hexagonal ZnS (10-10) [4H polytype]/orthorhombic Cu3AsS4 (010) by r2SCAN+rVV10 with HSE06 band edges => band offset VBM(ZnS) − VBM(Cu3AsS4) -0.967 eV, band offset CBM(ZnS) − CBM(Cu3AsS4) 1.51 eV
orthorhombic Ag2O3 (010)/tetragonal XeIF7 (001) by r2SCAN+rVV10 with HSE06 band edges => band offset VBM(Ag2O3) − VBM(XeIF7) 3.03 eV, band offset CBM(Ag2O3) − CBM(XeIF7) 0.04 eV
rhombohedral CuAlO2 (01-12)/orthorhombic CsPbBr3 (010) by r2SCAN+rVV10 with HSE06 band edges => band offset VBM(CuAlO2) − VBM(CsPbBr3) -0.607 eV, band offset CBM(CuAlO2) − CBM(CsPbBr3) 1.22 eV
P-4m2 InGaSb2(112) [zincblende (110)] on F-43m AlSb(110) by r2SCAN+rVV10 with dielectric-dependent hybrid r2SCAN band edges (remark: not checked against measurements) => band offset VBM(InGaSb2) − VBM(AlSb) 0.64 eV, band offset CBM(InGaSb2) − CBM(AlSb) -0.98 eV
HfO2 (210) (Pca21)/orthorhombic Ca2GeO4 (010) by r2SCAN+rVV10 with HSE06 band edges => band offset VBM(HfO2) − VBM(Ca2GeO4) -0.19 eV, band offset CBM(HfO2) − CBM(Ca2GeO4) 0.39 eV
tetragonal LuPO4 (100)/cubic Ge (111) by r2SCAN+rVV10 with HSE06 band edges => band offset VBM(LuPO4) − VBM(Ge) -4.59 eV, band offset CBM(LuPO4) − CBM(Ge) 3.03 eV
Fm-3m MgO(100) on I4/mmm XeF2(101) by r2SCAN+rVV10 with HSE06 band edges => band offset VBM(MgO) − VBM(XeF2) 2.24 eV, band offset CBM(MgO) − CBM(XeF2) 5.05 eV
monoclinic Lu2WO6 (100)/cubic Si (110), lattice match 3 by r2SCAN+rVV10 with HSE06 band edges => band offset VBM(Lu2WO6) − VBM(Si) -3.80 eV, band offset CBM(Lu2WO6) − CBM(Si) -0.171 eV
tetragonal AgAlSe2 (110)/tetragonal CdGeAs2 (110) by r2SCAN+rVV10 with dielectric-dependent hybrid r2SCAN band edges (remark: not checked against measurements) => band offset VBM(AgAlSe2) − VBM(CdGeAs2) -1.25 eV, band offset CBM(AgAlSe2) − CBM(CdGeAs2) 1.08 eV
cubic LiCl (100)/cubic LiZnN (110) by r2SCAN+rVV10 with HSE06 band edges => band offset VBM(LiCl) − VBM(LiZnN) -3.15 eV, band offset CBM(LiCl) − CBM(LiZnN) 2.85 eV
TiO2 (100) (P42/mnm)/cubic AlAs (100) by r2SCAN+rVV10 with HSE06 band edges => band offset VBM(TiO2) − VBM(AlAs) -2.75 eV, band offset CBM(TiO2) − CBM(AlAs) -1.36 eV
orthorhombic RuP2 (101)/orthorhombic CaCl2 (010) by r2SCAN+rVV10 with HSE06 band edges => band offset VBM(RuP2) − VBM(CaCl2) 2.76 eV, band offset CBM(RuP2) − CBM(CaCl2) -3.24 eV
Pnma GeS(100) on Pbcn AlTaO4(001) by r2SCAN+rVV10 with HSE06 band edges => band offset VBM(GeS) − VBM(AlTaO4) 3.83 eV, band offset CBM(GeS) − CBM(AlTaO4) 0.54 eV
orthorhombic Tl2BeF4 (001)/tetragonal CuBS2 (103) by r2SCAN+rVV10 with HSE06 band edges => band offset VBM(Tl2BeF4) − VBM(CuBS2) -1.62 eV, band offset CBM(Tl2BeF4) − CBM(CuBS2) 0.708 eV
cubic LiBr (100)/tetragonal AgAuF4 (100) by r2SCAN+rVV10 with HSE06 band edges => band offset VBM(LiBr) − VBM(AgAuF4) 0.837 eV, band offset CBM(LiBr) − CBM(AgAuF4) 4.67 eV
P42/mnm TiO2(100) on F-43m ZnSe(100) by r2SCAN+rVV10 with HSE06 band edges => band offset VBM(TiO2) − VBM(ZnSe) -2.77 eV, band offset CBM(TiO2) − CBM(ZnSe) -1.74 eV
tetragonal OsAl2 (101)/tetragonal Si3Ge (112) [diamond structure (110)] by r2SCAN+rVV10 with HSE06 band edges => band offset VBM(OsAl2) − VBM(Si3Ge) 0.165 eV, band offset CBM(OsAl2) − CBM(Si3Ge) 0.374 eV
cubic CuBr (110)/cubic Si (110) by HSE06 (remark: not checked against measurements) => band offset VBM(CuBr) − VBM(Si) -0.63 eV, band offset CBM(CuBr) − CBM(Si) 0.42 eV
orthorhombic OsAs2 (010)/rhombohedral InSe (0001) by r2SCAN+rVV10 with HSE06 band edges => band offset VBM(OsAs2) − VBM(InSe) -0.0986 eV, band offset CBM(OsAs2) − CBM(InSe) 0.0315 eV
tetragonal HfGeO4 (001)/tetragonal BaS3 (001) by r2SCAN+rVV10 with HSE06 band edges => band offset VBM(HfGeO4) − VBM(BaS3) -2.41 eV, band offset CBM(HfGeO4) − CBM(BaS3) 1.38 eV
Pnma MoO3(100) on I4/mmm Sm2O2Te(102) by r2SCAN+rVV10 with HSE06 band edges (remark: 4f levels left out) => band offset VBM(MoO3) − VBM(Sm2O2Te) -2.15 eV, band offset CBM(MoO3) − CBM(Sm2O2Te) -0.97 eV
cubic Bi2Sn2O7 (110)/cubic ScPtSb (110) by r2SCAN+rVV10 with HSE06 band edges => band offset VBM(Bi2Sn2O7) − VBM(ScPtSb) -3.24 eV
tetragonal Cu2CdSnTe4 (101)/trigonal CaMg2As2 (0001) by r2SCAN+rVV10 with HSE06 band edges => band offset VBM(Cu2CdSnTe4) − VBM(CaMg2As2) -0.07 eV, band offset CBM(Cu2CdSnTe4) − CBM(CaMg2As2) -1.40 eV
Fm-3m NaCl(110) on Fm-3m CrN(100) by r2SCAN+rVV10 with HSE06 band edges => band offset VBM(NaCl) − VBM(CrN) -3.44 eV, band offset CBM(NaCl) − CBM(CrN) 1.63 eV